{"formula": "Li₂SbNbO₆", "sg": "R3̄, rhombohedral", "xc": "PET-MAD-S 1.6 (machine-learned potential)", "cell volume V (hexagonal axes) [Å³]": 314.2, "number of formula units Z": 3}